DFT results

Q: What does GGA-PBEsol give for ScLaPt2Al2 [P-3m1, No. 164] (at 12 GPa)?
A: The lowest optical phonon at the zone centre (negative if imaginary) is 88.00 cm⁻¹.

Q: What does PET-OMat-S (machine-learned potential) give for AuSn [P-6m2, No. 187] (on the lattice of AuAl)?
A: The lowest optical phonon at the zone centre (negative if imaginary) is 150.2 cm⁻¹.

Task: estimate the PBEsol+U result for CsOsF6 [R-3m].
Answer: lowest optical phonon at the zone centre (negative if imaginary) -49.84 cm⁻¹

Task: estimate the HSE result for KSc2NbO6 [C2/m, No. 12].
Answer: lowest optical phonon at the zone centre (negative if imaginary) -111.0 cm⁻¹

Task: estimate the SevenNet-0 (machine-learned potential) result for K2TiRuC6 [Fm-3m, No. 225].
Answer: lowest optical phonon at the zone centre (negative if imaginary) -138.6 cm⁻¹

Task: estimate the LDA result for SnPbGe2 [P-4m2, No. 115].
Answer: lowest optical phonon at the zone centre (negative if imaginary) 37.41 cm⁻¹

Q: What does EAM (force field) give for MgAgCu2 [I4/mmm]?
A: The lowest optical phonon at the zone centre (negative if imaginary) is 122.2 cm⁻¹.

Task: estimate the SevenNet-l3i5 (machine-learned potential) result for Zr5TaIr2 [P-4m2, No. 115].
Answer: lowest optical phonon at the zone centre (negative if imaginary) 50.50 cm⁻¹

Q: What does PET-OMat-S (machine-learned potential) give for CoPt2 [Immm, No. 71] (on the lattice of RhPt2)?
A: The lowest optical phonon at the zone centre (negative if imaginary) is 82.94 cm⁻¹.

Task: estimate the GGA-PBEsol result for NbRu3 [P63/mmc].
Answer: lowest optical phonon at the zone centre (negative if imaginary) -44.02 cm⁻¹

Task: estimate the PET-OMat-S (machine-learned potential) result for W2P [I4/mcm, No. 140].
Answer: lowest optical phonon at the zone centre (negative if imaginary) 85.21 cm⁻¹

Q: What does HSE give for NbPt2 [Immm, No. 71] (-1.6% biaxial strain in the (001) plane)?
A: The lowest optical phonon at the zone centre (negative if imaginary) is 114.6 cm⁻¹.